DFT results

## Cu3Se2Cl (Cc, monoclinic)
DFT (r2SCAN) results
Cu–Se nearest-neighbor distance: 2.31 Å
Cu–Cl nearest-neighbor distance: 2.38 Å